Simulation summary

According to DFT (r2SCAN), rhombohedral ordered AuSn0.5Ge0.5 [R-3m] has a density of states at the Fermi level with spin-orbit coupling of 0.44 per eV per atom.
At the DFT (r2SCAN) level, trigonal HgCrIO6 [P312] shows an energy separation to the next valence band of the same spin of 0.13 eV.